DFT results

| crystal | symmetry | theory | remark | result |
|---|---|---|---|---|
| CdZnTe2 | I-42d | derived from a search for surface states (r2SCAN) | may differ on a face or cut of like energy | fraction of the bulk semilocal band gap retained at the surface 100 % |
| Ti5Al11 | P4mm | r2SCAN | - | volume 15.7 A^3/atom |